Simulation summary

Ca2Ag3AuGa4 (space group No. 115) by DFT-r2SCAN -> energy above the hull (EAH) 85 meV atom⁻¹, cohesive energy 3.11 eV/atom, total density of states (TDOS) at E_F 0.40 per eV per atom, unrenormalised electronic heat capacity coefficient 9.5 mJ/(mol K²), volumetric mass density 7.14 g/cm³, formation energy with SOC -0.361 eV/atom
Fe2PaO4 (space group C2/m) by r2SCAN+U -> energy above the hull (EAH) 178 meV atom⁻¹, total density of states (TDOS) at E_F 0.04 per eV per atom, unrenormalised electronic heat capacity coefficient 0.70 mJ/(mol K²), volumetric mass density 6.90 g/cm³, formation energy with SOC -2.432 eV/atom
BaPdTlPb (space group No. 36) by DFT-r2SCAN -> energy above the hull (EAH) 0.0 meV atom⁻¹, cohesive energy 3.33 eV/atom, total density of states (TDOS) at E_F 0.46 per eV per atom, unrenormalised electronic heat capacity coefficient 4.36 mJ/(mol K²), volumetric mass density 9.47 g/cm³, formation energy with SOC -0.592 eV/atom
Fe2CoGa (space group No. 216) by DFT-r2SCAN -> energy above the hull (EAH) 69 meV atom⁻¹, cohesive energy 4.34 eV/atom, total density of states (TDOS) at E_F 0.69 per eV per atom, unrenormalised electronic heat capacity coefficient 6.52 mJ/(mol K²), volumetric mass density 8.49 g/cm³
Co2AuSn4 (space group No. 166) by DFT-r2SCAN -> energy above the hull (EAH) 48 meV atom⁻¹, cohesive energy 3.70 eV/atom, total density of states (TDOS) at E_F 0.47 per eV per atom, unrenormalised electronic heat capacity coefficient 7.77 mJ/(mol K²), volumetric mass density 9.70 g/cm³, formation energy with SOC 0.004 eV/atom
Ba3Mn2O5F2 (space group No. 139) by r2SCAN+U -> energy above the hull (EAH) 24 meV atom⁻¹, total density of states (TDOS) at E_F 0.04 per eV per atom, unrenormalised electronic heat capacity coefficient 1.2 mJ/(mol K²), volumetric mass density 5.97 g/cm³
Pd6Au3Zn (space group P21/m) by DFT-r2SCAN -> energy above the hull (EAH) 14 meV atom⁻¹, cohesive energy 3.83 eV/atom, total density of states (TDOS) at E_F 0.67 per eV per atom, unrenormalised electronic heat capacity coefficient 15.7 mJ/(mol K²), volumetric mass density 13.86 g/cm³, formation energy with SOC -0.203 eV/atom
BaMgZn (space group No. 14) by DFT-r2SCAN -> energy above the hull (EAH) 43 meV atom⁻¹, cohesive energy 1.86 eV/atom, total density of states (TDOS) at E_F 0.63 per eV per atom, unrenormalised electronic heat capacity coefficient 4.47 mJ/(mol K²), volumetric mass density 4.00 g/cm³
ScNbSnC (space group No. 164) by DFT-r2SCAN -> energy above the hull (EAH) 65 meV atom⁻¹, cohesive energy 5.97 eV/atom, total density of states (TDOS) at E_F 0.56 per eV per atom, unrenormalised electronic heat capacity coefficient 5.24 mJ/(mol K²), volumetric mass density 6.58 g/cm³, formation energy with SOC -0.633 eV/atom
VRh3 (space group No. 194) by DFT-r2SCAN -> energy above the hull (EAH) 0.0 meV atom⁻¹, cohesive energy 5.67 eV/atom, total density of states (TDOS) at E_F 0.58 per eV per atom, unrenormalised electronic heat capacity coefficient 5.44 mJ/(mol K²), volumetric mass density 11.13 g/cm³
FeRh5Pt6 (space group No. 71) by DFT-r2SCAN -> energy above the hull (EAH) 23 meV atom⁻¹, cohesive energy 5.59 eV/atom, total density of states (TDOS) at E_F 1.19 per eV per atom, unrenormalised electronic heat capacity coefficient 33.6 mJ/(mol K²), volumetric mass density 16.68 g/cm³, formation energy with SOC -0.098 eV/atom
Rb2UPuSe6 (space group No. 225) by r2SCAN+rVV10 -> energy above the hull (EAH) 101 meV atom⁻¹, cohesive energy 4.13 eV/atom, total density of states (TDOS) at E_F 0.31 per eV per atom, unrenormalised electronic heat capacity coefficient 7.4 mJ/(mol K²), volumetric mass density 5.84 g/cm³, formation energy with SOC -1.396 eV/atom
ordered Sc2Ga0.5Al0.5N (space group No. 187) by DFT-r2SCAN -> energy above the hull (EAH) 118 meV atom⁻¹, cohesive energy 5.31 eV/atom, total density of states (TDOS) at E_F 0.53 per eV per atom, unrenormalised electronic heat capacity coefficient 5.00 mJ/(mol K²), volumetric mass density 3.97 g/cm³
Hf2NiPd3 (space group P4mm) by DFT-r2SCAN -> energy above the hull (EAH) 66 meV atom⁻¹, cohesive energy 5.63 eV/atom, total density of states (TDOS) at E_F 0.64 per eV per atom, unrenormalised electronic heat capacity coefficient 9.06 mJ/(mol K²), volumetric mass density 12.6 g/cm³, formation energy with SOC -0.691 eV/atom
LaYIr2B2N2 (space group No. 99) by DFT-r2SCAN -> energy above the hull (EAH) 20 meV atom⁻¹, cohesive energy 6.78 eV/atom, total density of states (TDOS) at E_F 0.21 per eV per atom, unrenormalised electronic heat capacity coefficient 3.92 mJ/(mol K²), volumetric mass density 10.11 g/cm³, formation energy with SOC -1.244 eV/atom
ScFeC (space group No. 12) by DFT-r2SCAN -> energy above the hull (EAH) 203 meV atom⁻¹, cohesive energy 5.64 eV/atom, total density of states (TDOS) at E_F 0.40 per eV per atom, unrenormalised electronic heat capacity coefficient 2.82 mJ/(mol K²), volumetric mass density 5.35 g/cm³
MgIn2P2 (space group P63/mmc) by DFT-r2SCAN -> energy above the hull (EAH) 58 meV atom⁻¹, cohesive energy 3.07 eV/atom, total density of states (TDOS) at E_F 0.05 per eV per atom, unrenormalised electronic heat capacity coefficient 0.55 mJ/(mol K²), volumetric mass density 4.60 g/cm³
Zr4PdZn (space group No. 123) by DFT-r2SCAN -> energy above the hull (EAH) 0.0 meV atom⁻¹, cohesive energy 5.08 eV/atom, total density of states (TDOS) at E_F 0.66 per eV per atom, unrenormalised electronic heat capacity coefficient 9.42 mJ/(mol K²), volumetric mass density 7.37 g/cm³
LaYCu4Sn4 (space group No. 99) by DFT-r2SCAN -> energy above the hull (EAH) 25 meV atom⁻¹, cohesive energy 4.10 eV/atom, total density of states (TDOS) at E_F 0.32 per eV per atom, unrenormalised electronic heat capacity coefficient 7.5 mJ/(mol K²), volumetric mass density 7.61 g/cm³, formation energy with SOC -0.433 eV/atom
Ca2Ni3CuP4 (space group No. 115) by DFT-r2SCAN -> energy above the hull (EAH) 33 meV atom⁻¹, cohesive energy 4.39 eV/atom, total density of states (TDOS) at E_F 0.34 per eV per atom, unrenormalised electronic heat capacity coefficient 7.9 mJ/(mol K²), volumetric mass density 5.04 g/cm³
Sr2Zn2Ga3 (space group No. 12) by DFT-r2SCAN -> energy above the hull (EAH) 118 meV atom⁻¹, cohesive energy 2.51 eV/atom, total density of states (TDOS) at E_F 0.48 per eV per atom, unrenormalised electronic heat capacity coefficient 7.91 mJ/(mol K²), volumetric mass density 5.02 g/cm³
CaPd2Zn9 (space group No. 141) by DFT-r2SCAN -> energy above the hull (EAH) 14 meV atom⁻¹, cohesive energy 2.31 eV/atom, total density of states (TDOS) at E_F 0.44 per eV per atom, unrenormalised electronic heat capacity coefficient 12.5 mJ/(mol K²), volumetric mass density 7.37 g/cm³
CaLa2Te3 (space group No. 164) by r2SCAN+rVV10 -> energy above the hull (EAH) 16 meV atom⁻¹, cohesive energy 4.89 eV/atom, total density of states (TDOS) at E_F 0.47 per eV per atom, unrenormalised electronic heat capacity coefficient 6.60 mJ/(mol K²), volumetric mass density 5.85 g/cm³, formation energy with SOC -1.848 eV/atom
La5In2Sb (space group No. 140) by DFT-r2SCAN -> energy above the hull (EAH) 27 meV atom⁻¹, cohesive energy 4.11 eV/atom, total density of states (TDOS) at E_F 0.96 per eV per atom, unrenormalised electronic heat capacity coefficient 18.00 mJ/(mol K²), volumetric mass density 6.62 g/cm³, formation energy with SOC -0.739 eV/atom